Calculated properties

rutile-type ZrO₂ (space group P4₂/mnm, #136) by r2SCAN -> unit cell volume 77.23 Å³, number of atoms in the cell 6
trigonal SiGe₁₅ (space group P3m1, #156) by r2SCAN -> unit-cell volume 361.9 Å³, number of formula units Z 1